Simulation summary

According to r2SCAN+DMFT at 600 K with a fixed double counting, Ni2Ga2Si (P-3m1) has a minimum of the magnetic-ion character at the VBM and at the CBM (DMFT, 0 if gapless or if the gap is set by a wide band) of 0.00 % and an electronic heat capacity coefficient by DMFT of 2.80 mJ/(mol K²).
According to r²SCAN, SrMg5Pd2 (Immm) has a distance to the convex hull of 12 meV/atom, a cohesive energy (E_coh) of 2.74 eV/atom, a DOS(EF) of 0.54 per eV per atom, a Sommerfeld parameter γ from the bare DOS at EF of 10.08 mJ/(mol K²) and a crystal density of 3.82 g/cm^3.